Calculations on hexagonal LaMnNi3Pd in #194 with r²SCAN yield a unit cell volume of 188.8 Å³ and a number of formula units Z of 2.
With r²SCAN, we obtain for cubic NiSeTe in #198 a conventional cell volume of 233.3 Å³ and a number of atoms in the cell of 12.
Calculations on tetragonal AuEr2Ru3Sn2 in #115 with r²SCAN yield a unit cell volume (8 atoms) of 145.2 Å³ and a volume per atom of 18.15 Å³.
With vdW-DF3-opt2, we obtain for fluorapatite (Ca5FO12P3) a volume of the unit cell (Z = 2) of 519.5 Å³.
Calculations on Zr3SSe5 in P31m with HSE06+D3 yield a unit cell volume (Z = 1) of 230.1 Å³ and a volume per atom of 25.57 Å³.
With r2SCAN+rVV10, we obtain for monoclinic LiNaSe3Te in #11 a volume of the conventional unit cell of 298.3 Å³, a number of atoms in the cell of 12 and a volume per atom of 24.86 Å³.
With r²SCAN, we obtain for rhombohedral Ca5Ga7Rh12 in #166 a unit cell volume (hexagonal axes) of 1238 Å³ and a number of atoms in the cell of 72.
With GGA-PBEsol, we obtain for HfAu4Cd in C2/m a unit cell volume of 216.5 Å³ and a number of atoms in the cell of 12.
With PBE+U, we obtain for monoclinic CrP4 in #15 a unit-cell volume of 326.2 Å³ and a number of formula units Z of 4.
Calculations on Ta2Ni10PoTeSe2 in Amm2 with r2SCAN+rVV10 yield a unit cell volume of 507.8 Å³, a number of atoms in the cell of 32 and a volume per atom of 15.87 Å³.
With LDA, we obtain for CdSbAs in P3m1 a unit cell volume (3 atoms) of 69.33 Å³.
With GGA-PBEsol, we obtain for trigonal AsBa3Ga3O14Si2 in #150 a cell volume of 310.7 Å³, a number of formula units Z of 1 and a volume per atom of 13.51 Å³.
With GGA-PBEsol, we obtain for K2AgCuTe2 in P-6m2 a unit-cell volume (Z = 1) of 177.7 Å³.
With PET-MAD-S 1.6 (machine-learned potential), we obtain for tetragonal MgPb2S6Zn3 in #123 a volume of the conventional unit cell of 252.5 Å³ and a number of formula units Z of 1.
Calculations on monoclinic Mg2PSe in #8 with r²SCAN yield a conventional cell volume (16 atoms) of 386.7 Å³.
With HSE, we obtain for rhombohedral BiLi3S3 in #148 a cell volume (hexagonal axes, 42 atoms) of 854.3 Å³.
Calculations on Ba2ScTaO6 in Pmm2 with GGA-PBEsol yield a cell volume V (Z = 1) of 138.2 Å³.
Calculations on tetragonal Ag3LaSi in #107 with BEEF-vdW yield a unit cell volume of 221.7 Å³, a number of atoms in the cell of 10 and a volume per atom of 22.17 Å³.
With SevenNet-l3i5 (machine-learned potential), we obtain for orthorhombic HfO2 in #61 a cell volume (Z = 8) of 280.6 Å³.
With GGA-PBEsol, we obtain for vacancy-ordered double perovskite Cl6Rb2Ti a unit cell volume of 961.0 Å³ and a number of atoms in the cell of 36.
With HSE, we obtain for tetragonal AgCuHgSnTe4 in #82 a conventional cell volume of 512.7 Å³, a number of atoms in the cell of 16 and a volume per atom of 32.04 Å³.
With r2SCAN+U, we obtain for rhombohedral FeNi2O6Ta in #146 a unit cell volume (hexagonal axes) of 314.1 Å³ and a number of formula units Z of 3.
Calculations on monoclinic Br16Cl8Mo7Se in #8 with r2SCAN+U+rVV10 yield a unit cell volume (Z = 2) of 1853 Å³.
With r2SCAN+U, we obtain for Cd2FeIrO6 in P21/c a cell volume V of 224.4 Å³, a number of atoms in the cell of 20 and a volume per atom of 11.22 Å³.
With r²SCAN, we obtain for monoclinic Co2FeNiZr2 in #12 a unit-cell volume of 170.4 Å³, a number of atoms in the cell of 12 and a volume per atom of 14.20 Å³.
With r²SCAN, we obtain for low cristobalite (O2Si) a volume of the unit cell (12 atoms) of 171.5 Å³ and a volume per atom of 14.29 Å³.
With r2SCAN+rVV10, we obtain for monoclinic Ag2K2NpSe4 in #12 a unit cell volume (18 atoms) of 473.8 Å³.
Calculations on GeSi7C8 in F-43m with vdW-DF2 yield a unit cell volume of 709.5 Å³ and a number of formula units Z of 4.
Calculations on cubic CaGd2O4 in #227 with PBE+U yield a unit cell volume of 943.0 Å³ and a number of formula units Z of 8.
Calculations on orthorhombic FSbSe2Sr in #29 with r2SCAN+rVV10 yield a unit cell volume of 498.2 Å³ and a number of atoms in the cell of 20.
Calculations on trigonal Bi2Pb2Te5 in #164 with rVV10 yield a unit cell volume (9 atoms) of 329.7 Å³.
Calculations on tetragonal Al2KO4Rb in #82 with MACE-MPA-0 (machine-learned potential) yield a unit cell volume of 249.6 Å³ and a number of formula units Z of 2.